Computed values

We ran PBEsol on HfSi6Ti2 [C222, No. 21] and found that its volume of the conventional unit cell (Z = 2) is 261.3 Å³. When ordered MgTe0.2Se0.8 [Immm, No. 71] is calculated with r²SCAN, the unit-cell volume (20 atoms) is 431.7 Å³ and the volume per atom is 21.58 Å³. When Bi7O4S8Sb [I4mm, No. 107] is calculated with r2SCAN+D3(BJ), the unit-cell volume (40 atoms) is 857.6 Å³ and the volume per atom is 21.44 Å³. When As2EuPdRu [P4/nmm, No. 129] is calculated with PBE, the unit cell volume is 190.6 Å³ and the number of atoms in the cell is 10. We ran r2SCAN+rVV10 on SnSi7 [P-43m] and found that its unit cell volume is 172.9 Å³, its number of formula units Z is 1 and its volume per atom is 21.61 Å³. When rutile O2Sn is calculated with PET-OMat-S (machine-learned potential), the conventional cell volume is 75.76 Å³ and the number of formula units Z is 2. We ran SevenNet-l3i5 (machine-learned potential) on N3NbTaTi [I4mm, No. 107] and found that its unit cell volume is 126.0 Å³, its number of formula units Z is 2 and its volume per atom is 10.50 Å³. We ran PBE on TaWN2 [P-3m1] and found that its unit-cell volume is 168.5 Å³ and its number of formula units Z is 4. When Cu [Fm-3m, No. 225] is calculated with LDA, the volume of the unit cell is 43.75 Å³ and the number of atoms in the cell is 4. When AlLaO3 [P3m1, No. 156] is calculated with PBE, the cell volume V (Z = 1) is 68.85 Å³. When W [P63/mmc] is calculated with MACE-MPA-0 (machine-learned potential), the unit cell volume is 33.25 Å³ and the number of atoms in the cell is 2. When AlO4W [C2/m, No. 12] is calculated with r2SCAN+U, the unit cell volume (24 atoms) is 237.8 Å³.